Computed values

Within HSE06, L12 AuAg3 [Pm-3m] is found to have a cell volume V of 70.49 Å³ and a number of atoms in the cell of 4.

zinc-blende ZnS [F-43m] was studied in r2SCAN, where its cell volume V equals 155.5 Å³ and its number of formula units Z equals 4.

Zr3Si3N8 [R-3m] was studied in MACE-MPA-0 (machine-learned potential), where its cell volume V (hexagonal axes, 42 atoms) equals 468.7 Å³.

trigonal Al₃Pt₂ [P-3m1] was studied in PBEsol, where its unit-cell volume equals 79.27 Å³ and its number of formula units Z equals 1.

Within PBEsol, tetragonal CuYLaS₄ [I4mm] is found to have a unit cell volume (14 atoms) of 276.6 Å³.

Within r²SCAN+rVV10, triclinic Tb₁₀B₂Br₁₅ [P-1] is found to have a volume of the conventional unit cell (Z = 1) of 755.5 Å³.

Within PET-OMat-S (machine-learned potential), orthorhombic Co₃Fe₃TiTa₂Si₃ [Imm2] is found to have a unit-cell volume of 296.4 Å³ and a number of formula units Z of 2.

Within r2SCAN, tetragonal Cd₂GeSe₄ [I-42m] is found to have a volume of the conventional unit cell (Z = 2) of 402.9 Å³.

Within r²SCAN+U, monoclinic Ni₉O₁₀ [C2/m] is found to have a conventional cell volume (Z = 2) of 358.3 Å³.

cubic TaTl₃S₄ [I-43m] was studied in vdW-DF3-opt2, where its unit cell volume equals 450.4 Å³ and its number of formula units Z equals 2.

Within OFR2, tetragonal Al₂GaIn₂N₅ [I-4m2] is found to have a conventional cell volume of 250.7 Å³ and a number of formula units Z of 2.

orthorhombic Zn₆AuAg₅ [Cmmm] was studied in r2SCAN, where its unit cell volume equals 372.2 Å³ and its number of atoms in the cell equals 24.